Simulation summary

Be2Sn2As3P (C2) by r2SCANh → unit-cell volume 343.8 Å³, number of formula units Z 2